When CuHg2GaSe4 [Fmm2] is calculated with r2SCAN meta-GGA, the relative energy vs. I$\bar{4}$ ordering is 14.46 meV/atom.